Computed values

Crystal  Symmetry  System  Method  Result
Co₃GaMn₅Nb₃  P3m1  -  r2SCAN meta-GGA  ΔEf 0.06 eV atom⁻¹
As₄La₂MnRh₃  P-4m2  -  r2SCAN meta-GGA  Bader partial charge averaged over La sites 1.59 e; Bader partial charge averaged over Mn sites 0.74 e; Bader partial charge averaged over Rh sites -0.58 e; Bader partial charge averaged over As sites -0.54 e
PS₃Sc₄  Cmmm  -  r2SCAN meta-GGA  NN Sc–P separation 2.56 Å; NN Sc–S separation 2.62 Å
CsSbTe₃Zn  Cmcm  -  r²SCAN+rVV10  reflection dip wavelength λ_dip 440 nm; reflectance at the dip minimum 39 %
ordered K₀.₅Na₁.₅AuSb  Pm  -  r²SCAN+rVV10 shifted to the HSE06 gap  static refractive index n(0) 3.40; optical dielectric constant 11.6; refractive index n (λ = 589 nm) 3.94; zero-frequency electronic birefringence Δn(0) 1.279; Δn(589 nm) 2.529; absorption threshold for vertical transitions at α = 1 μm⁻¹ 1.22 eV
F₇MnYb  P2₁  -  HSE06 hybrid DFT  max abs(m) in Mn atomic spheres 2.50 Bohr magnetons; max abs(m) in Yb atomic spheres 0.99 Bohr magnetons
CaF₆Sn  Fm-3m  antimony incorporated on the tin sublattice (Sb_Sn)  r²SCAN with HSE06 band edges  0–0 transition energy for hole capture starting from charge state 0 5.54 eV; relaxation energy for hole capture in charge state 0 2.14 eV; mean phonon energy of the q → q + 1 hole-capture transition with q = 0 70 meV; lower bound on the HR factor for hole capture at charge 0 30.7; peak photon energy emitted if hole capture by the 0 charge state is radiative 3.40 eV
CaPd₃Sb  Imma  -  r2SCAN meta-GGA  width of the hyperbolic region 0.00 eV; average interband dielectric loss factor ε″ over the 800–2500 nm band 29
Cu3BiSe4  I-42m  -  vdW-DF-C09  near-Fermi-level density of states (DOS, window half-width ≈ 0.4 eV) 0.582 states/eV per atom
F₆NaOsRb  P312  -  HSE06 hybrid DFT  theoretical minimum direct band gap 2.34 eV
Ba₄Nb₂O₁₂W  R3m  -  r2SCAN meta-GGA  electron effective mass m* 1.40 m_0
GeNi₄Zn₂Zr  P4/mmm  -  optB88-vdW  near-Fermi-level density of states (DOS, window half-width ≈ 0.2 eV) 0.637 states/eV per atom